According to PBEsol, VNi2Al (Fm-3m) has a unit cell volume (16 atoms) of 188.4 Å³.

At the LDA level, AuF2 (Cmce) shows a unit cell volume of 170.6 Å³, a number of atoms in the cell of 12 and a volume per atom of 14.22 Å³.

At the B3LYP level, Ca2N (R-3m) shows a conventional cell volume (hexagonal axes) of 220.1 Å³ and a number of atoms in the cell of 9.

According to MACE-MPA-0 (machine-learned potential), AlTlBa2O5 (Imma) has a unit cell volume of 599.4 Å³ and a number of formula units Z of 4.

At the r2SCANh level, Cs3IO5 (Cmcm) shows a unit cell volume (36 atoms) of 793.1 Å³.

According to PET-OMat-S (machine-learned potential), GeSiCSn (Pmm2) has a cell volume V of 75.25 Å³ and a number of atoms in the cell of 4.

At the PBE level, Ti3LaSrLiO9 (P3m1) shows a unit cell volume (Z = 1) of 181.5 Å³.

At the MACE-MPA-0 (machine-learned potential) level, zinc-blende BeS (F-43m) shows a volume of the unit cell (Z = 4) of 114.8 Å³.

According to r²SCAN, VRuHfN3 (Imm2) (remark: doubtful: a missing or small moment may come from starting with too little spin, or none) has a conventional cell volume of 128.2 Å³ and a number of atoms in the cell of 12.

According to rMS-RPBEl, Ag3ScAsPO8 (Cm) has a cell volume of 388.7 Å³ and a number of atoms in the cell of 28.

According to r²SCAN, Sn3Co2La9 (P-3m1) has a cell volume (14 atoms) of 427.1 Å³.

At the r²SCAN level, InB3SbAs3 (P1) shows a unit-cell volume (Z = 2) of 289.8 Å³ and a volume per atom of 18.11 Å³.

According to HSE06+D3, GaDy3S6 (Cmc21) has a conventional cell volume (40 atoms) of 869.2 Å³.

At the r²SCAN level, Nb (Fd-3m) shows a unit cell volume (24 atoms) of 449.8 Å³.

At the r²SCAN level, Li3PO2S2 (P21/c) shows a conventional cell volume of 446.1 Å³ and a number of atoms in the cell of 32.

At the MACE-MPA-0 (machine-learned potential) level, InGaAl3N5 (R3m) shows a unit cell volume (hexagonal axes) of 354.0 Å³, a number of formula units Z of 3 and a volume per atom of 11.80 Å³.